Calculations on PdAlF₆ (palladium aluminum fluoride) (#12) with rVV10 yield a V/N of 12 Å³ per atom.